| Formula | Symmetry | Theory | Remark | Result |
|---|---|---|---|---|
| BaRu<sub>3</sub>O<sub>9</sub> | P2<sub>1</sub>/m, #11 | DFT (r2SCAN) | with most of the surface rearranged | elongation of the equilibrium shape 1.09; flatness of the equilibrium shape 1.101; share of the equilibrium shape on its main form of face 28 %; mean surface energy of the equilibrium shape 0.63 J/m²; formation energy of a 5 nm particle -1.277 eV per atom |
| HfSiO4 | I41/amd | DFT (r2SCAN) | - | elongation of the equilibrium shape 1.42; flatness of the equilibrium shape 1; share of the equilibrium shape on its main form of face 53 %; mean surface energy of the equilibrium shape 1.41 J/m²; formation energy of a 5 nm particle -3.324 eV per atom; sphericity of the equilibrium shape 0.90 |
| Hf<sub>3</sub>Pb<sub>2</sub>C<sub>2</sub> | R-3m, #166 | DFT (r2SCAN) | - | elongation of the equilibrium shape 1; share of the equilibrium shape on its main form of face 75 % |
| Pr<sub>2</sub>Au<sub>5</sub>Zn<sub>5</sub> | Pmmm, #47 | r2SCAN+rVV10 | - | elongation of the equilibrium shape 1.09; flatness of the equilibrium shape 1; share of the equilibrium shape on its main form of face 22 %; mean surface energy of the equilibrium shape 1.35 J/m²; formation energy of a 5 nm particle -0.338 eV per atom; sphericity of the equilibrium shape 0.97 |
| Rb<sub>2</sub>Mn<sub>2</sub>C<sub>12</sub>O<sub>12</sub>·2H<sub>2</sub>O | P2<sub>1</sub>/c, #14 | DFT (r2SCAN) | - | elongation of the equilibrium shape 1.29; flatness of the equilibrium shape 1.51; share of the equilibrium shape on its main form of face 33 %; mean surface energy of the equilibrium shape 0.38 J/m²; formation energy of a 5 nm particle -1.079 eV per atom; sphericity of the equilibrium shape 0.85 |